Calculated properties

Mo2AlRh (P4/mmm)
functional: GGA-PBEsol
unit cell volume (4 atoms): 58.07 Å³

Ti2Ag (I4/mmm)
functional: PET-OMAD-S (machine-learned potential)
cell volume (Z = 2): 99.15 Å³

Cu3Ti (Fm-3m)
functional: PET-OMat-S (machine-learned potential)
cell volume (Z = 4): 207.4 Å³
volume per atom: 12.96 Å³

wolframite-type FeWO4
functional: rev-vdW-DF2
volume of the unit cell: 131.6 Å³
number of atoms in the cell: 12